DFT results

Calculations on VRu8 (space group I4/mmm) with GGA-PBEsol yield a volume of the conventional unit cell (18 atoms) of 240.4 Å³.
With GGA-PBEsol, we obtain for hexagonal Nb4CuGaC2 (space group P-6m2) a volume of the conventional unit cell (Z = 1) of 111.3 Å³.
Calculations on trigonal Hf8N (space group P-3m1) with r2SCAN meta-GGA yield a unit cell volume (Z = 1) of 182.4 Å³.
Calculations on monoclinic CaCdTe2O8 (space group P2/c) with r2SCAN meta-GGA yield a cell volume V of 324.2 Å³ and a number of atoms in the cell of 24.
Calculations on Hf3RuIn2 (space group P4/mmm) with DFT-LDA yield a volume of the conventional unit cell of 114.4 Å³ and a number of formula units Z of 1.
With SevenNet-0 (machine-learned potential), we obtain for GaGe (space group I-4m2) a conventional cell volume of 76.45 Å³ and a number of atoms in the cell of 4.
Calculations on orthorhombic MgZn3Se2Te2 (space group Cmm2) with r2SCAN meta-GGA yield a unit cell volume (16 atoms) of 425.5 Å³.
Calculations on monoclinic tungsten mononitride (space group Cm) with GGA-PBEsol yield a volume of the unit cell (8 atoms) of 86.02 Å³ and a volume per atom of 10.75 Å³.
With GGA-PBE, we obtain for CoPt2Be (space group P4/mmm) a unit-cell volume of 50.40 Å³, a number of atoms in the cell of 4 and a volume per atom of 12.60 Å³.
With HSE06 hybrid DFT, we obtain for cubic perovskite strontium thorate a cell volume of 93.20 Å³ and a number of atoms in the cell of 5.
Calculations on Na2Mn3O7 (space group P-1) with r2SCAN+U yield a volume of the conventional unit cell of 274.6 Å³, a number of atoms in the cell of 24 and a volume per atom of 11.44 Å³.
Calculations on orthorhombic CoPtCu (space group Imm2) with EAM (force field) yield a unit cell volume of 72.85 Å³ and a number of formula units Z of 2.